Calculated properties

Within PBE, Hf₃VFe₂Si₆ in No. 71 is found to have a unit cell volume of 696.0 Å³, a number of formula units Z of 4 and a volume per atom of 14.50 Å³. Ti₂Zn₃Rh₃ in No. 166 was studied in r2SCAN, where its unit cell volume (hexagonal axes, Z = 3) equals 339.7 Å³. TlDySe₂ in No. 166 was studied in r2SCAN, where its unit cell volume (hexagonal axes) equals 348.2 Å³ and its number of atoms in the cell equals 12. Within HSE06, VCu₂ in No. 71 is found to have a unit cell volume (Z = 2) of 72.65 Å³ and a volume per atom of 12.11 Å³. Ra₂OAtF in No. 12 was studied in r²SCAN+rVV10, where its unit cell volume equals 631.4 Å³, its number of atoms in the cell equals 20 and its volume per atom equals 31.57 Å³. beta-potassium borohydride was studied in PBE+D3, where its unit cell volume equals 140.3 Å³ and its number of atoms in the cell equals 12. Within r2SCAN, CrSi₃ in No. 11 is found to have a unit cell volume of 440.6 Å³ and a number of formula units Z of 8. Within rVV10, tungsten trioxide in No. 113 is found to have a unit cell volume (16 atoms) of 231.6 Å³.